compound, symmetry, system, functional, remark, result
DyPaO4, R-3m, -, r2SCAN meta-GGA, -, K0 206 GPa
Ba2CeUO6, I4/m, -, r2SCAN+U, -, E_hull 7 meV/atom; mass per unit volume 7.14 g/cm3
(O2)Pd2(HF)2(HF2)F8, P-1, -, r2SCAN+rVV10, -, average volume per atom 11 Å³ per atom
Cd2Ge2AsP3, C2, -, r2SCAN meta-GGA, -, centroid of the occupied As 4s PDOS (E_VBM = 0) -10.73 eV; 4p orbital population per As atom (occupied states) 3.9; centroid of the occupied As 4p PDOS (E_VBM = 0) -2.60 eV; 3p orbital population per P atom (occupied states) 4.0; centroid of the occupied P 3p PDOS (E_VBM = 0) -2.93 eV
MnGa2WO8, Cmmm, -, r2SCAN+U, -, 3d orbital population per Mn atom (occupied states) 4.8; centroid of the occupied Mn 3d PDOS (E_VBM = 0) -4.22 eV; 4s orbital population per Ga atom (occupied states) 0.5; centroid of the occupied Ga 4s PDOS (E_VBM = 0) -6.18 eV; 4p orbital population per Ga atom (occupied states) 0.7; centroid of the occupied Ga 4p PDOS (E_VBM = 0) -4.23 eV
Sc2Mg2Ag, I4/mmm, -, r2SCAN meta-GGA, -, partial DOS of Sc 3d states at EF per eV and Sc atom 1.21; partial DOS of Ag 4d states at EF per eV and Ag atom 0.083
Sc6Ge2PSe3, C2/m, -, r2SCAN meta-GGA, "metallic, and in good metals electrons carry most of the heat", "B/G 1.48; compressional wave velocity 5.92 km s⁻¹; transverse sound velocity 3.53 km s⁻¹; mean sound velocity vm 3.90 km s⁻¹; Debye temperature 425 K; κph,min 0.96 W/m·K"
MnPd12Sb3, P4/mmm, -, r2SCAN meta-GGA, -, DOS at EF with SOC 0.29 per eV per atom
perovskite LaRhO3(100)/cubic SnTe(110) interface, -, -, r2SCAN+rVV10 with HSE06 band edges, -, valence band offset Ev(LaRhO3) − Ev(SnTe) -1.44 eV; conduction band offset Ec(LaRhO3) − Ec(SnTe) 0.453 eV
HfZrRu, I4mm, -, r2SCAN meta-GGA, -, formation energy -0.5 eV/atom
Ni3Sn, Pmmn, -, r2SCAN meta-GGA, "metallic, and in good metals electrons carry most of the heat", "B/G 2.81; compressional wave velocity 5.32 km s⁻¹; transverse sound velocity 2.61 km s⁻¹; mean sound velocity vm 2.93 km s⁻¹; Debye temperature 376 K; κph,min 1.1 W/m·K"
zircon-type DyVO4, -, "(110) slab, 5.0 Å film", DFT (PBEsol), -, WF 5.9 eV
PdO2, R-3m, -, LDA+U, -, lowest Γ-point phonon frequency excluding acoustic modes (imaginary reported as negative) 509.4 cm-1
Sc4HfAg3, P4/mmm, -, r2SCAN meta-GGA, -, volume-normalized absorption cross section of a small nanosphere in water (400–700 nm) 25 μm²/μm³; volume-normalized absorption cross section of a small nanosphere in water (700–1350 nm) 7.3 μm²/μm³
hexagonal MoC(10-10) on top of cubic BP(100), -, -, r2SCAN+rVV10 with HSE06 band edges, this method failed a lab check: a barrier's change between two metals on one substrate, n-type Schottky barrier height 1.42 eV; p-type Schottky barrier height 0.526 eV
ordered AlAs0.75Sb0.25, R3m, +1% uniaxial strain along [0001], PET-OMat-S (machine-learned potential), -, average volume per atom 25 Å³ per atom